DFT results

GGA-PBEsol run on SiTe2 [I-42d] finished: unit-cell volume (12 atoms) = 385.7 Å³, volume per atom = 32.14 Å³
PET-OMAD-S (machine-learned potential) run on tetragonal SrNa2GeS4 [No. 121] finished: conventional cell volume = 377.8 Å³, number of atoms in the cell = 16
GGA-PBEsol run on A15 Mo3Ge [Pm-3n] finished: unit cell volume (8 atoms) = 118.5 Å³
r²SCAN run on cubic Pt6Ni2B [No. 225] finished: unit cell volume (36 atoms) = 505.8 Å³
LDA run on rhombohedral ScCl3 [No. 148] finished: unit cell volume (hexagonal axes) = 561.2 Å³, number of formula units Z = 6
PET-MAD-S 1.6+D3(BJ) (machine-learned potential) run on monoclinic SnThK2Se4 [No. 10] finished: cell volume (Z = 1) = 244.7 Å³
GGA-PBEsol run on Co2PdSiO4 [Fmm2] finished: volume of the conventional unit cell (Z = 4) = 365.6 Å³, volume per atom = 11.43 Å³
PET-OMat-S (machine-learned potential) run on monoclinic AlInSb2 [No. 8] finished: unit cell volume (8 atoms) = 209.0 Å³
r2SCAN+rVV10 run on cubic PbTiO3 [Pm-3m] finished: unit cell volume (5 atoms) = 60.45 Å³
r2SCAN+rVV10 run on orthorhombic VSnKO4 [No. 63] finished: volume of the unit cell = 466.2 Å³, number of formula units Z = 4, volume per atom = 16.65 Å³
r²SCAN run on cubic WCaF6 [No. 225] (remark: doubtful: two programs disagree under PBEsol) finished: unit cell volume (32 atoms) = 600.4 Å³
r²SCAN run on Ti9N7 [C2/m] finished: conventional cell volume (Z = 2) = 339.8 Å³
r²SCAN run on hexagonal ZnFe4Ti2 [No. 191] finished: cell volume V (Z = 2) = 190.5 Å³
r2SCAN+rVV10 run on monoclinic PuSrLi2Cl8 [No. 10] finished: unit cell volume = 316.1 Å³, number of formula units Z = 1
GGA-PBEsol run on monoclinic Ga4AuAgCu2O8 [No. 12] finished: volume of the conventional unit cell (32 atoms) = 364.9 Å³
r2SCAN+rVV10 run on tetragonal ZnCd3Te4 [No. 121] finished: unit cell volume = 529.3 Å³, number of formula units Z = 2, volume per atom = 33.08 Å³
r2SCAN+SOC run on Sr2Cu2InSi [P4mm] finished: cell volume V (6 atoms) = 143.9 Å³, volume per atom = 23.99 Å³
PET-MAD-S 1.6 (machine-learned potential) run on tetragonal AgNaCs2F6 [No. 139] finished: volume of the conventional unit cell = 354.3 Å³, number of atoms in the cell = 20, volume per atom = 17.71 Å³
r²SCAN run on defect chalcopyrite HgIn2Te4 [I-4] finished: unit cell volume (Z = 2) = 507.7 Å³, volume per atom = 36.26 Å³
optB86b-vdW run on hexagonal Sc2SbBi [No. 194] finished: unit cell volume (8 atoms) = 208.8 Å³
HSE12 run on rhombohedral Al2GaBAs4 [No. 160] finished: cell volume (hexagonal axes) = 492.0 Å³, number of formula units Z = 3, volume per atom = 20.50 Å³
r2SCAN+U run on MoO3-II [P21/m] finished: cell volume V (Z = 2) = 103.8 Å³
BLYP run on orthorhombic CsSCN [No. 62] (remark: it relaxed far from the starting structure) finished: conventional cell volume (16 atoms) = 570.4 Å³
r²SCAN run on trigonal VTa2C3 [No. 164] finished: volume of the unit cell (Z = 1) = 62.82 Å³
r²SCAN run on cubic CoVGe [No. 216] finished: unit cell volume = 163.6 Å³, number of formula units Z = 4
GGA-PBEsol run on cubic perovskite FeSrO3 [No. 221] finished: cell volume V (Z = 1) = 54.69 Å³
SevenNet-0 (machine-learned potential) run on fcc Li finished: volume of the unit cell = 80.61 Å³, number of atoms in the cell = 4
r2SCAN+SOC run on tetragonal In2CuSbSe2 [No. 119] finished: volume of the conventional unit cell = 335.3 Å³, number of formula units Z = 2, volume per atom = 27.94 Å³
GGA-PBEsol run on hexagonal Ag3Ni [No. 187] finished: unit-cell volume = 60.56 Å³, number of atoms in the cell = 4
r²SCAN run on antiperovskite ZnCo3N finished: unit cell volume (Z = 1) = 51.55 Å³
r²SCAN run on tetragonal W4ThBaSi4C2 [No. 123] finished: unit-cell volume = 201.6 Å³, number of atoms in the cell = 12
rev-vdW-DF2 run on monoclinic WZrS3Se [No. 6] finished: unit cell volume = 120.9 Å³, number of atoms in the cell = 6